We ran r2SCAN on CuPd4Se8 (space group R-3m) and found that its Cu 3d partial density of states at the Fermi level per eV per Cu atom is 0.19, its Pd 4d partial density of states at the Fermi level per eV per Pd atom is 0.29 and its Se 4p partial density of states at the Fermi level per eV per Se atom is 0.28. We ran HSE06 on P_Ga in GaAlP2 (space group R3m) and found that its transition level ε(2+/+) measured from the VBM is 1.24 eV, its transition level ε(2+/+) measured down from the CBM is 1.02 eV, its transition level ε(+/0) measured from the VBM is 1.28 eV, its donor ionization energy (+/0) is 0.98 eV, its acceptor ionization energy (0/-) is 2.21 eV and its transition level ε(0/-) measured down from the CBM is 0.05 eV.